Simulation summary

We ran r2SCAN meta-GGA on rhombohedral Ge2O3 in R-3 and found that its ΔEf is -1.56 eV/atom.